Ti-W compound Ti3W5 (Im-3m) by PBEsol+DMFT → electronic specific heat coefficient Cel/T 29.144 mJ/(mol K²)
PdPt7Cu4 (P-3m1) by DFT-r2SCAN → distance to the convex hull 19 meV/atom, crystal binding energy relative to isolated atoms 5.08 eV per atom, total DOS at the Fermi energy 0.92 per eV per atom, γ_bare 26.2 mJ/(mol K²), density ρ 16.87 g/cm^3, spin-orbit-corrected formation energy per atom -0.123 eV per atom
magnesium zinc nickel oxide (Mg14ZnNiO16) (Pmmm) by r2SCAN+U → S_vib at 50 K 6 J/(mol K), S_vib at 100 K 51 J/(mol K), S_vib at 200 K 250 J/(mol K), S_vib at 298 K 458 J/(mol K), S_vib at 600 K 931 J/(mol K), S_vib at 1000 K 1322 J/(mol K)
Co-Pt compound Co2Pt (P-3m1), (0001) in-plane biaxial strain of +2% by PBEsol+DMFT → electronic specific heat coefficient Cel/T 56.58 mJ/(mol K²)
Y2GeSe4 (Fd-3m) by r2SCAN+rVV10 → isochoric heat capacity CV at T = 50 K 68.6 J/(mol K), isochoric heat capacity CV at T = 100 K 129.5 J/(mol K), isochoric heat capacity CV at T = 200 K 161.0 J/(mol K), isochoric heat capacity CV at T = 298 K 168.0 J/(mol K), isochoric heat capacity CV at T = 600 K 172.9 J/(mol K), isochoric heat capacity CV at T = 1000 K 174.3 J/(mol K)
MgGeSb2 (I-42d) by r2SCAN+rVV10 → S_vib at 50 K 26.0 J/(mol K), S_vib at 100 K 60.8 J/(mol K), S_vib at 200 K 114.8 J/(mol K), S_vib at 298 K 151.2 J/(mol K), S_vib at 600 K 218.8 J/(mol K), S_vib at 1000 K 269.2 J/(mol K)
Sc-Ta-Ru compound ScTa2Ru (Immm), (010) slab, 4.5 Å thick film by PBEsol+DMFT → electronic specific heat coefficient Cel/T 12.816 mJ/(mol K²)
fergusonite YNbO4 (C2/c) by PET-OMAD-S (machine-learned potential) → mean coefficient of linear thermal expansion at T = 300 K 8.941 ppm/°C, Gruneisen gamma at 300 K 1.509, molar heat capacity at constant pressure and 300 K 116.40 J/(mol K), S at 298.15 K 113.88 J/(mol K)